{"compound": "trigonal Y3AuZn2", "space_group": "P-3m1", "method": "r²SCAN", "volume of the unit cell (Z = 1) [Å³]": 136.6}
{"compound": "cubic Ag", "space_group": "Im-3m", "method": "GGA-PBEsol", "volume of the unit cell (2 atoms) [Å³]": 33.51}
{"compound": "trigonal CuFe5Se6", "space_group": "P-3m1", "method": "SevenNet-l3i5 (machine-learned potential)", "volume of the unit cell [Å³]": 194.4, "number of atoms in the cell": 12}
{"compound": "triclinic Rb2AuSbBr6", "space_group": "P1", "method": "r2SCAN+rVV10", "volume of the unit cell [Å³]": 351.2, "number of atoms in the cell": 10}